When the Mg_Mn–Mn_Mg double antisite in MgMnGe (P4/nmm) (charge: 0) is calculated with r2SCAN, the E_f (close antisite pair) is 0.91 eV.

We ran r2SCAN on Ga and Nb on each other's sites in Nb4GaC2P (P-6m2) (charge: 0) and found that its E_f (close antisite pair) is 4.32 eV.